Formula  Space group  Case  Theory  Remark  Result
hexagonal YIr3B2  P6/mmm  -  r2SCAN meta-GGA  -  DOS at E_F with SOC 0.32 per eV per atom; cohesive energy per atom with spin-orbit coupling (SOC) 6.67 eV per atom
tetragonal TaMnAl2  P4mm  -  r2SCAN meta-GGA  -  average Bader volume of Ta 17.0 Å^3; average Bader volume of Mn 16.3 Å^3; average Bader volume of Al 12.2 Å^3
tetragonal Ba8Y4CuW3O24  I4/mmm  -  r2SCAN shifted to the HSE06 gap  -  calculated absorption edge offset above E_g 1.11 eV; absorption threshold for vertical transitions at α = 10 μm⁻¹ 3.67 eV; direct contribution to the absorption coefficient at 589 nm 0.00 per μm; theoretical maximum power conversion efficiency of a 0.5 μm thick solar cell from direct absorption 1.6 %
hexagonal SrCuSb  P6_3/mmc  vacant Sb site  HSE06 hybrid DFT  further charges may be stable  (+/0) donor level above the valence band 0.37 eV; donor ionization energy (+/0) 0.03 eV